Computed values

## La₃CuGeSe₇ (#173)
r2SCAN+rVV10 results
net moment per formula unit: 0.00 μB

## LiCuO₂ (#12)
r2SCAN+U+rVV10 results
magnetic moment per formula unit: 0.00 μB

## Ag₁₃Te (#2)
r2SCAN+rVV10 results
total magnetic moment: 0.00 μB/formula unit

## Ag₃PTe₄ (#31)
r2SCAN results
magnetic moment: 0.00 μB per formula unit

## cadmium thioaluminate (#121)
r2SCAN results
magnetic moment: 0.00 μB/formula unit

## perovskite potassium copper fluoride (#140)
BEEF-vdW results
remark: in its own antiferromagnetic order
magnetic moment: 0.00 μB/formula unit

## YMg₂Tl (#123)
r2SCAN results
magnetic moment: 0.00 μB per formula unit

## Rb₃SrIO₆ (#12)
r2SCAN results
magnetic moment: 0.00 μB/formula unit